Compound	Space group	Functional	Result
Al8ScLa7O24	Pm-3m	r²SCAN	electrons per atom (filled shells, Al 3p) 0.6; band centre from the valence band top (filled shells, Al 3p) -4.10 eV; electrons per atom (filled shells, O 2p) 5.0; band centre from the valence band top (filled shells, O 2p) -2.32 eV
CsAc(SO4)2	P21/m	r²SCAN	electrons per atom (filled shells, Cs 5p) 6.0; band centre from the valence band top (filled shells, Cs 5p) -5.45 eV; electrons per atom (filled shells, Ac 6d) 1.0; band centre from the valence band top (filled shells, Ac 6d) -4.11 eV; electrons per atom (filled shells, Ac 5f) 0.4; band centre from the valence band top (filled shells, Ac 5f) -3.10 eV
Ba7PdAg4	Cm	r²SCAN	electrons per atom (filled shells, Ba 5p) 6.0; band centre from the Fermi level (filled shells, Ba 5p) -14.50 eV; electrons per atom (filled shells, Pd 4d) 9.7; band centre from the Fermi level (filled shells, Pd 4d) -2.89 eV; electrons per atom (filled shells, Ag 4d) 9.9; band centre from the Fermi level (filled shells, Ag 4d) -5.02 eV
AuPt4Sr2Ge3	P-4m2	r²SCAN	electrons per atom (filled shells, Pt 5d) 9.1; band centre from the Fermi level (filled shells, Pt 5d) -3.50 eV; electrons per atom (filled shells, Au 5d) 9.7; band centre from the Fermi level (filled shells, Au 5d) -4.52 eV; electrons per atom (filled shells, Ge 4s) 1.6; band centre from the Fermi level (filled shells, Ge 4s) -9.07 eV